DFT results

Task: estimate the r2SCAN result for KMnCrSe2 (Cccm).
Answer: volume of the conventional unit cell (Z = 4) 476.0 Å³

Q: What does SevenNet-l3i5 (machine-learned potential) give for Re<sub>5</sub>Ga (Cmmm)?
A: The volume of the conventional unit cell (Z = 2) is 181.4 Å³.

Task: estimate the r2SCAN result for Nb<sub>2</sub>Ta<sub>4</sub>Mo<sub>3</sub> (P-3m1).
Answer: cell volume 153.5 Å³ and number of formula units Z 1

Q: What does PBEsol give for ordered Rb<sub>0.5</sub>K<sub>0.5</sub>O<sub>3</sub> (C2/m)?
A: The unit cell volume (16 atoms) is 270.9 Å³.

Task: estimate the rev-vdW-DF2 result for NbHfSe<sub>2</sub>Te<sub>2</sub> (P2/m).
Answer: unit cell volume (Z = 1) 153.5 Å³

Q: What does PET-MAD-S 1.6 (machine-learned potential) give for SrThF6 (Fm-3m)?
A: The cell volume (32 atoms) is 800.9 Å³.

Task: estimate the PBE+U result for CuCoNiO<sub>4</sub> (Pnma).
Answer: cell volume (28 atoms) 296.8 Å³ and volume per atom 10.60 Å³

Q: What does PBE give for SnSiO<sub>4</sub> (I-4)?
A: The unit cell volume is 222.2 Å³ and the number of formula units Z is 2.

Task: estimate the r²SCAN+U result for Bi<sub>2</sub>AlCrO<sub>6</sub> (R3).
Answer: unit cell volume (hexagonal axes) 346.5 Å³ and number of formula units Z 3

Task: estimate the r²SCAN+rVV10 result for Au<sub>2</sub>SnMoS<sub>6</sub> (P1).
Answer: unit-cell volume 1769 Å³, number of atoms in the cell 80 and volume per atom 22.11 Å³

Task: estimate the PBEsol result for rock-salt LaP.
Answer: unit-cell volume 213.5 Å³ and number of formula units Z 4

Task: estimate the LDA result for AgAuSn<sub>6</sub>Bi<sub>2</sub> (P2).
Answer: conventional cell volume 255.6 Å³, number of atoms in the cell 10 and volume per atom 25.56 Å³

Q: What does r2SCAN give for Rb2AgCdF6 (I4/mmm)?
A: The cell volume V (Z = 2) is 343.6 Å³.

Q: What does r2SCAN give for MnNiRhSn (I-4m2)?
A: The cell volume V is 116.7 Å³ and the number of formula units Z is 2.

Q: What does PBEsol give for Cd<sub>3</sub>Hg<sub>2</sub>Se<sub>4</sub>Te (Cm)?
A: The volume of the unit cell is 590.0 Å³ and the number of formula units Z is 2.

Q: What does PBE give for La<sub>6</sub>Mn<sub>4</sub>Pd<sub>13</sub> (Im-3m)?
A: The unit cell volume (Z = 2) is 947.1 Å³.

Task: estimate the r2SCAN result for In<sub>2</sub>Al<sub>3</sub>BN<sub>6</sub> (P3m1).
Answer: unit-cell volume 136.2 Å³ and number of formula units Z 1

Task: estimate the EAM (force field) result for Ti<sub>2</sub>Pt<sub>3</sub> (Cmcm).
Answer: conventional cell volume (20 atoms) 319.0 Å³

Q: What does PBE give for Ge<sub>3</sub>Sn<sub>3</sub>N<sub>8</sub> (Pm)?
A: The conventional cell volume is 207.7 Å³ and the number of formula units Z is 1.

Task: estimate the r²SCAN+rVV10 result for Tl<sub>5</sub>PS<sub>4</sub>Br<sub>2</sub> (Amm2).
Answer: volume of the unit cell (Z = 2) 721.0 Å³

Task: estimate the HSE06 result for NbPS (Immm).
Answer: conventional cell volume 192.2 Å³, number of formula units Z 4 and volume per atom 16.01 Å³

Q: What does r2SCAN give for alpha-Mg?
A: The unit cell volume (2 atoms) is 44.83 Å³.

Q: What does r2SCAN give for Hf<sub>2</sub>Hg (I4/mmm)?
A: The unit cell volume (6 atoms) is 129.1 Å³ and the volume per atom is 21.51 Å³.

Task: estimate the PBE result for Ga<sub>2</sub>Pb (Fd-3m).
Answer: unit cell volume (Z = 8) 564.7 Å³